- Ba1 Cr5 S8 [C2/m]: r²SCAN Bader volume averaged over Ba sites 25.6 Å3, Bader volume averaged over Cr sites 9.8 Å3, Bader volume averaged over S sites 23.0 Å3
- C9H18ClNO2 [P21]: r2SCAN+rVV10 Bader volume averaged over C sites 7.8 Å3, Bader volume averaged over H sites 5.9 Å3, Bader volume averaged over O sites 16.0 Å3, Bader volume averaged over N sites 12.6 Å3, Bader volume averaged over Cl sites 33.9 Å3